1. MnP-type MoAs [Pnma]: DFT (r2SCAN) conventional cell volume (8 atoms) 130.2 Å³
2. Heusler Co2MnSn: r2SCANh cell volume V 225.6 Å³, number of atoms in the cell 16
3. trigonal NbMoS2Se2 [P3m1]: PBE+D3(BJ) cell volume V 114.5 Å³, number of atoms in the cell 6
4. hexagonal PrBr [P6_3/mmc]: r2SCAN+rVV10 volume of the unit cell (Z = 2) 113.4 Å³, volume per atom 28.36 Å³
5. bcc In: DFT (r2SCAN) cell volume 53.57 Å³, number of atoms in the cell 2, volume per atom 26.79 Å³
6. tetragonal Mg3Ni4Si4N3 [I4/mmm]: DFT (r2SCAN) volume of the conventional unit cell 346.9 Å³, number of atoms in the cell 28
7. monoclinic SnBr2 [C2/m]: DFT (LDA) volume of the unit cell 526.2 Å³, number of formula units Z 6
8. tetragonal Zr3Au5 [P4/mmm]: DFT-PBEsol unit cell volume (Z = 1) 148.5 Å³
9. tetragonal TaCoAl2 [P4/mmm]: DFT (r2SCAN) cell volume (Z = 1) 55.27 Å³, volume per atom 13.82 Å³
10. tetragonal Pd5InSb [P4/mmm]: DFT (r2SCAN) unit cell volume (7 atoms) 121.0 Å³
11. rhombohedral ordered Sn0.125Si0.875 [R3]: DFT-PBEsol cell volume V (hexagonal axes, 24 atoms) 462.7 Å³, volume per atom 19.28 Å³
12. hexagonal WC [P-6m2]: DFT-PBE unit cell volume 21.02 Å³, number of formula units Z 1
13. rhombohedral HfCrNO [R3m]: DFT-PBEsol conventional cell volume (hexagonal axes) 122.4 Å³, number of formula units Z 3
14. orthorhombic Mn5B6 [Cmmm]: DFT (r2SCAN) unit cell volume (Z = 2) 180.8 Å³, volume per atom 8.220 Å³
15. LaCo2PtAl2 [Cccm]: hybrid DFT (HSE06) unit cell volume (Z = 4) 387.5 Å³, volume per atom 16.15 Å³
16. orthorhombic LiRhSe2 [Pnnm]: r2SCAN+rVV10 conventional cell volume 133.7 Å³, number of atoms in the cell 8, volume per atom 16.71 Å³
17. rhombohedral Li2SnF6 [R3]: PBEsol+D3 cell volume (hexagonal axes) 319.3 Å³, number of formula units Z 3
18. cubic InW [Pm-3m]: DFT-PBE unit cell volume 36.65 Å³, number of formula units Z 1
19. cubic Ca3NF3 [Pm-3m]: DFT (r2SCAN) cell volume V (7 atoms) 109.3 Å³
20. anatase TiO2 [I41/amd]: PET-OMat-S (machine-learned potential) cell volume V (12 atoms) 140.7 Å³, volume per atom 11.72 Å³
21. monoclinic ZnMnCrTe3 [Pm]: r2SCAN+rVV10 volume of the unit cell 304.4 Å³, number of formula units Z 2
22. monoclinic LiPbI3 [P2_1/m]: r2SCAN+rVV10 volume of the unit cell 387.7 Å³, number of atoms in the cell 10
23. triclinic AlGeTe3 [P-1]: r2SCAN+D4 cell volume V 331.0 Å³, number of formula units Z 2, volume per atom 33.10 Å³
24. orthorhombic WNbSiGe [Pmm2]: DFT-PBEsol unit-cell volume 125.3 Å³, number of formula units Z 2, volume per atom 15.66 Å³